Calculated properties

[r2SCAN+U] BiCoPaO5 in C2/c: cell volume = 492.8 Å³, number of formula units Z = 4
[hybrid DFT (HSE06)] monoclinic BaCo2O3 in P2/m, #10: cell volume (Z = 1) = 88.12 Å³
[PET-MAD-S 1.6 (machine-learned potential)] tetragonal GePV in P4/nmm, #129: cell volume (6 atoms) = 85.70 Å³
[AM05] NaBiTi2O6 in C2/c: cell volume = 618.9 Å³, number of atoms in the cell = 40